r2SCAN meta-GGA predicts that Au10In3 (space group No. 176) has an average Bader charge of Au of -0.28 e and an average Bader charge of In of 0.95 e.
r2SCAN meta-GGA gives BaV2O6 (space group C222) an average Bader charge of Ba of 1.69 e, an average Bader charge of V of 2.26 e and an average Bader charge of O of -1.04 e.